Within r2SCAN+rVV10, Ag2 K2 Pu1 Se4 in C2/m is found to have a number of electrons in occupied 3p states per K atom of 6.0, an occupied K 3p band centre relative to the VBM of -13.84 eV, a number of electrons in occupied 4d states per Ag atom of 9.8, an occupied Ag 4d band centre relative to the VBM of -3.83 eV, a number of electrons in occupied 6d states per Pu atom of 2.4 and a number of electrons in occupied 5f states per Pu atom of 5.1.

Within r²SCAN, Cu2 Sr1 Y1 in P4/mmm is found to have a mean Sr Bader volume of 21.6 Å3, a mean Y Bader volume of 16.8 Å3 and a mean Cu Bader volume of 28.1 Å3.